Crystal & Symmetry & Functional & Remark & Result \\
\hline
AuAgI$_6$ & P$\bar{1}$ & r2SCAN+rVV10 & - & E above hull 36 meV per atom; cohesion energy 2.03 eV atom⁻¹; D$_{calc}$ 5.48 g/cm^3; SOC-corrected formation energy -0.063 eV atom⁻¹ \\
AlRb$_3$Se$_3$ & C2/m & r2SCAN+rVV10 & - & E above hull 0.0 meV per atom; cohesion energy 3.44 eV atom⁻¹; D$_{calc}$ 3.58 g/cm^3 \\
RbTlHfBr6 & P-31c & r2SCAN+rVV10 & - & E above hull 76 meV per atom; cohesion energy 3.62 eV atom⁻¹; D$_{calc}$ 4.64 g/cm^3; SOC-corrected formation energy -1.514 eV atom⁻¹ \\
CdAlSbS & R3m & r2SCAN+rVV10 & - & E above hull 36 meV per atom; cohesion energy 3.29 eV atom⁻¹; D$_{calc}$ 4.51 g/cm^3; SOC-corrected formation energy -0.555 eV atom⁻¹ \\
C$_4$H$_{12}$Co$_2$N$_2$O$_8$P$_2$ & P$\bar{1}$ & r2SCAN+U+rVV10 & - & E above hull 81 meV per atom; D$_{calc}$ 2.51 g/cm^3 \\
ZnRuBaH$_6$ & P312 & r2SCAN & - & E above hull 50 meV per atom; cohesion energy 2.97 eV atom⁻¹; D$_{calc}$ 4.90 g/cm^3 \\
TmPr$_2$Na$_3$Se$_6$ & C2/m & r2SCAN+rVV10 & 4f levels left out & E above hull 8 meV per atom; D$_{calc}$ 5.22 g/cm^3 \\
HoDy$_2$Li$_3$Se$_6$ & C2/m & r2SCAN & 4f levels left out & E above hull 0.0 meV per atom; D$_{calc}$ 5.92 g/cm^3 \\
Pu$_2$SrK$_3$O$_9$ & Cm & r2SCAN+U & - & E above hull 55 meV per atom; D$_{calc}$ 5.70 g/cm^3 \\
CdCaPH & P6$_3$mc & r2SCAN & - & E above hull 5 meV per atom; cohesion energy 2.92 eV atom⁻¹; D$_{calc}$ 4.03 g/cm^3 \\
PdKFr$_2$F$_6$ & I4/mmm & r2SCAN & - & E above hull 0.0 meV per atom; D$_{calc}$ 5.95 g/cm^3; SOC-corrected formation energy -2.468 eV atom⁻¹ \\
Ni$_2$Ra$_2$RbF$_9$ & R3m & r2SCAN+U & - & E above hull 0.0 meV per atom; D$_{calc}$ 6.47 g/cm^3; SOC-corrected formation energy -3.209 eV atom⁻¹ \\
BeMgTe$_2$ & Pmn2$_1$ & r2SCAN+rVV10 & - & E above hull 49 meV per atom; cohesion energy 3.37 eV atom⁻¹; D$_{calc}$ 4.36 g/cm^3; SOC-corrected formation energy -0.686 eV atom⁻¹ \\
C$_{13}$H$_3$BBr$_6$F$_2$N$_2$S & P$\bar{1}$ & r2SCAN+rVV10 & - & E above hull 268 meV per atom; cohesion energy 5.05 eV atom⁻¹; D$_{calc}$ 2.71 g/cm^3 \\
BiTm$_2$K$_3$Se$_6$ & C2/m & r2SCAN+rVV10 & 4f levels left out & E above hull 1 meV per atom; D$_{calc}$ 5.54 g/cm^3; SOC-corrected formation energy -1.648 eV atom⁻¹ \\
RbKSb2S4 & C2, no. 5 & r2SCAN+rVV10 & - & E above hull 12 meV per atom; cohesion energy 3.31 eV atom⁻¹; D$_{calc}$ 3.41 g/cm^3; SOC-corrected formation energy -0.853 eV atom⁻¹ \\
Tl3ErSc2Te6 & C2/m & r2SCAN+rVV10 & 4f levels left out & E above hull 3 meV per atom; D$_{calc}$ 7.10 g/cm^3; SOC-corrected formation energy -1.086 eV atom⁻¹ \\
SrBr$_2$·2H$_2$O & C2/c & r2SCAN & - & E above hull 0.0 meV per atom; cohesion energy 3.70 eV atom⁻¹; D$_{calc}$ 3.48 g/cm^3 \\
RbTlBeF4 & P21/m & r2SCAN & - & E above hull 24 meV per atom; cohesion energy 4.40 eV atom⁻¹; D$_{calc}$ 4.94 g/cm^3; SOC-corrected formation energy -2.923 eV atom⁻¹ \\
Ba$_3$BiB$_3$O$_9$ & R$\bar{3}$ & r2SCAN & - & E above hull 0.0 meV per atom; cohesion energy 6.01 eV atom⁻¹; D$_{calc}$ 5.64 g/cm^3; SOC-corrected formation energy -2.696 eV atom⁻¹ \\
K2NbCl6 & P4/mnc & r2SCAN+rVV10 & - & E above hull 0.0 meV per atom; cohesion energy 3.80 eV atom⁻¹; D$_{calc}$ 2.69 g/cm^3 \\
YbNaAs$_2$O$_7$ & C2 & r2SCAN & - & E above hull 4 meV per atom; cohesion energy 4.66 eV atom⁻¹; D$_{calc}$ 4.92 g/cm^3; SOC-corrected formation energy -2.059 eV atom⁻¹ \\
Co$_2$AgLiF$_8$ & Cmmm & r2SCAN+U & - & E above hull 33 meV per atom; D$_{calc}$ 4.38 g/cm^3 \\
weberite-type TaSm$_3$O$_7$ & Cmcm & r2SCAN & 4f levels left out & E above hull 0.0 meV per atom; D$_{calc}$ 8.03 g/cm^3; SOC-corrected formation energy -3.633 eV atom⁻¹ \\